Computed values

trigonal manganese uranium iodide MnUI$_{6}$ [P$\bar{3}$1m, #162] / r²SCAN+U+rVV10 / electron mass (in the ab plane) 8.0 m_e / electron mass (along c) 6.8 m_e
Zn3P2S8 [P-4n2], In on Zn's site, site 4h at 0 0.5 0.02 / r²SCAN with HSE06 band edges (remark: further charges may be stable) / transition level above valence band (+1/-1) 2.47 eV / transition level below conduction band (+1/-1) 0.99 eV